First-principles data

orthorhombic AuC4Ca (Pmma) by r2SCAN -> atomic volume 13.9 Å³/atom
RbYO$_2$ (R$\bar{3}$m, #166), substitutional Zr on the Y site by DD-RSH-CAM (remark: further charges may be stable) -> (0/+1) thermodynamic transition level above the valence band edge 6.26 eV, donor ionization energy (0/+1) 0.55 eV